At the r2SCAN+rVV10 level, TiN (100) with a V<sub>3</sub>B<sub>4</sub> (001) overlayer shows a work of separation of 5.98 J/m2, a d<sub>min</sub> (film–substrate) of 1.97 angstrom and a ΔΦ (V<sub>3</sub>B<sub>4</sub> relative to TiN) of 1.28 eV.
According to r2SCAN+rVV10, SrCeN<sub>2</sub> (10-14) with a tetragonal ZrO<sub>2</sub> (001) overlayer has a work of separation of 1.41 J/m2, a d<sub>min</sub> (film–substrate) of 2.32 angstrom and an interface dipole of 2.69 eV.
At the r2SCAN+rVV10 level, R-3m Bi2Te2S(0001) on F-43m InP(111)A, fit 2 shows a work of separation of 0.383 J/m2, a d<sub>min</sub> (film–substrate) of 3.21 angstrom and an interface dipole of -0.414 eV.
At the r2SCAN+rVV10 level, monoclinic HfZrO<sub>4</sub> (001) [ferroelectric hafnia (100)] with a Sb (0001) overlayer (remark: this method failed a lab check: work of separation) shows a work of separation of 0.39 J/m2.
At the r2SCAN+rVV10 level, NiSi (111) with an AuZn (110) overlayer, fit 3 shows a work of separation of 2.75 J/m2, a d<sub>min</sub> (film–substrate) of 2.32 angstrom and a ΔΦ (AuZn relative to NiSi) of 0.346 eV.
At the r2SCAN+rVV10 level, TiSi (110) with a NbGa<sub>3</sub> (001) overlayer shows a work of separation of 2.52 J/m2, a d<sub>min</sub> (film–substrate) of 2.46 angstrom and a ΔΦ (NbGa<sub>3</sub> relative to TiSi) of 0.27 eV.
At the r2SCAN+rVV10 level, Al (110) with a RuAl (110) overlayer, fit 3 shows a work of separation of 3.68 J/m2, a d<sub>min</sub> (film–substrate) of 2.41 angstrom and a ΔΦ (RuAl relative to Al) of 0.614 eV.
According to r2SCAN+rVV10, Pbcn CaB2O4(001) on R-3m RbErS2(10-14) has a work of separation of 0.55 J/m2, a d<sub>min</sub> (film–substrate) of 2.27 angstrom and an interface dipole of -0.58 eV.
According to r2SCAN+rVV10, MoSe<sub>2</sub> (0001) with a PtTe<sub>2</sub> (0001) overlayer (remark: this method failed a lab check: work of separation) has a work of separation of 0.303 J/m2.
According to r2SCAN+rVV10, W (110)/Al-terminated Nb<sub>2</sub>AlC (0001) has a work of separation of 4.50 J/m2, a work of adhesion (capped at twice the metal surface energy) of 4.50 J/m2, a wetting angle of 81.4 ° and an interface spacing of 2.17 angstrom.
At the r2SCAN+rVV10 level, B (11-20) with a ZnWO<sub>4</sub> (110) overlayer shows a work of separation of 2.57 J/m2, a d<sub>min</sub> (film–substrate) of 1.43 angstrom and an interface dipole of 0.356 eV.
According to r2SCAN+rVV10, Fm-3m CaF2(110) on P-4m2 Ga2AsP(100) [zincblende (110)] has a work of separation of 0.872 J/m2, a d<sub>min</sub> (film–substrate) of 2.03 angstrom and an interface dipole of -2.10 eV.